Simulation summary

| Crystal | Space group | Functional | Result |
|---|---|---|---|
| Zr3NbO | Pm-3m | r2SCAN meta-GGA | unit cell volume (5 atoms) 90.35 Å³ |
| Ge2IrPtSi2 | C2/m | r2SCAN meta-GGA | unit cell volume 199.3 Å³; number of formula units Z 2 |